Calculations on Au4Zn3 [R-3m] with r2SCAN yield an interband ε2 averaged over 800–2500 nm of 45.
Calculations on Y3Ru2 [P63/m] with r2SCAN yield an interband ε2 averaged over 800–2500 nm of 41.
Calculations on VMnRu [I4mm] with r2SCAN yield an interband ε2 averaged over 800–2500 nm of 32.
Calculations on V3B4 [Immm] with r2SCAN yield an interband ε2 averaged over 800–2500 nm of 29.
With r2SCAN, we obtain for TiMo2Si6 [C222] an interband ε2 averaged over 800–2500 nm of 18.
With r2SCAN, we obtain for LaPd4Se2 [P42/mnm] an interband ε2 averaged over 800–2500 nm of 17.
Calculations on NaCePdSe3 [P21/m] with r2SCAN+rVV10 yield an interband ε2 averaged over 800–2500 nm of 6.9.
Calculations on TiTaIn2 [P4/mmm] with r2SCAN yield an interband ε2 averaged over 800–2500 nm of 34.